{"compound": "orthorhombic AuInPt14", "space_group": "Amm2, no. 38", "method": "r2SCAN", "theoretical band-gap energy [eV]": 0.00}
{"compound": "cubic Al8As7Sb", "space_group": "F-43m, no. 216", "method": "r2SCAN", "remark": "signs depend on the cell's orientation", "electrooptic constant r41 [pm/V]": 1.01}
{"compound": "monoclinic Au6Hf2Pd", "space_group": "C2/m, no. 12", "method": "r2SCAN", "n(Hf 5d) per atom summed over filled states": 3.0, "normalized first moment of the occupied Hf 5d projected density of states about EF [eV]": -3.54, "n(Pd 4d) per atom summed over filled states": 9.3, "normalized first moment of the occupied Pd 4d projected density of states about EF [eV]": -3.68, "n(Au 5d) per atom summed over filled states": 9.6, "normalized first moment of the occupied Au 5d projected density of states about EF [eV]": -5.15}
{"compound": "cubic GeIrMnTi", "space_group": "F-43m, no. 216", "method": "r2SCAN + SOC", "valence-band ΔSO [eV]": 0.018, "energy separation of the spin-split valence bands [meV]": 19, "SOC-induced conduction-band spin splitting [meV]": 0.00}
{"compound": "La2Ga3", "space_group": "Cmce", "method": "r2SCAN", "N(EF) [per eV per atom]": 0.57}
{"compound": "Fe7Co", "space_group": "Pmmm", "method": "PBEsol", "remark": "without LO-TO splitting", "highest phonon wavenumber at q = 0 (without LO–TO splitting) [cm⁻¹]": 333}
{"compound": "orthorhombic Cm2S3", "space_group": "Pnma, no. 62", "method": "r2SCAN shifted to the HSE06 gap", "n (E ∥ a, λ = 589 nm)": 3.03, "refractive index at 589 nm for light polarized along b": 3.13, "c-axis refractive index at 589 nm": 3.06}
{"compound": "rhombohedral beryllium telluride", "space_group": "R-3m, no. 166", "method": "PET-OMat-S+D3(BJ) (machine-learned potential)", "volume [Å³ per atom]": 22.1}
{"compound": "tetragonal Ag2Mg3Pd", "space_group": "P4/mmm, no. 123", "method": "r2SCAN", "bulk resistivity times mean free path along the axis where the product is largest [×10⁻¹⁶ Ω m²]": 11.3}
{"compound": "triclinic AlCdGaSSe3", "space_group": "P1, no. 1", "system": "(001) plane strained biaxially by -2%", "method": "SevenNet-0 (machine-learned potential)", "lowest q = 0 optical phonon frequency ν_opt (minus sign if imaginary) [cm⁻¹]": 59.91}
{"compound": "monoclinic Mg3O6W", "space_group": "P21/c, no. 14", "method": "r2SCAN", "CBM effective mass [mₑ]": 1.70}
{"compound": "tetragonal FeMn2Si", "space_group": "I4/mmm, no. 139", "method": "r2SCAN", "PDOS(EF) of manganese 3d orbitals per eV per atom of Mn": 0.44, "PDOS(EF) of iron 3d orbitals per eV per atom of Fe": 0.42, "PDOS(EF) of silicon 3p orbitals per eV per atom of Si": 0.17}
{"compound": "trigonal AuCa2In2Pd3", "space_group": "P3m1, no. 156", "method": "r2SCAN", "bulk resistivity times mean free path along the axis where the product is largest [×10⁻¹⁶ Ω m²]": 19.8}
{"compound": "monoclinic CrO8P2Sb", "space_group": "P21/m, no. 11", "method": "r2SCAN+U", "elastic tensor component C46 [GPa]": 5.8}
{"compound": "ZnScRhO4", "space_group": "Imma", "method": "r2SCAN", "elastic tensor component C11 [GPa]": 304, "elastic tensor component C12 [GPa]": 127, "elastic tensor component C13 [GPa]": 152, "elastic tensor component C22 [GPa]": 298, "elastic tensor component C23 [GPa]": 132, "elastic tensor component C33 [GPa]": 214}
{"compound": "SrZnSn3", "space_group": "I4mm", "method": "PET-OMAD-S (machine-learned potential)", "lowest q = 0 optical phonon frequency ν_opt (minus sign if imaginary) [cm⁻¹]": 40.55}
{"compound": "monoclinic NiPdTi2", "space_group": "Pm, no. 6", "method": "r2SCAN", "elastic tensor component C46 [GPa]": -13.0}
{"compound": "tetragonal Au4Cu2Ni", "space_group": "I4/mmm, no. 139", "method": "r2SCAN", "ΔHf [eV per atom]": 0.03}
{"compound": "monoclinic Cs2NpO10S2", "space_group": "P21/c, no. 14", "method": "r2SCAN+U", "volume [Å³ per atom]": 18.2}
{"compound": "MgSnN2", "space_group": "I-42d", "system": "Li on Mg's site", "method": "DD-RSH-CAM", "ε(0/-) − Ev [eV]": 1.29, "Ec − ε(0/-) [eV]": 1.29}
{"compound": "2H-CuScO2", "space_group": "P63/mmc", "system": "F on O's site, in the growth that favours it most", "method": "r2SCAN with HSE06 band edges", "remark": "further charges may be stable", "defect formation energy at the valence band maximum (q = +1) [eV]": 0.30, "defect formation energy at the valence band maximum (q = 0) [eV]": 2.88, "defect formation energy at the valence band maximum (q = -1) [eV]": 5.32}
{"compound": "(111)-oriented orthorhombic Ca3MnN3 surface", "space_group": "Cmcm, no. 63", "system": "Ca-terminated, with Ca and N beneath", "method": "r2SCAN", "surface LUMO depth below the bulk conduction band minimum [eV]": 0.10, "directionally averaged tensile surface stress [N/m]": 0.2}
{"compound": "CGaV2 MAX phase", "method": "r2SCAN", "resistivity ρa at T = 300 K [micro-ohm cm]": 18, "resistivity ρc at T = 300 K [micro-ohm cm]": 43}
{"compound": "tetragonal Ag2GeTe4", "space_group": "I-42m, no. 121", "method": "r2SCAN+rVV10", "density of states at the Fermi energy including spin-orbit interaction [per eV per atom]": 0.60}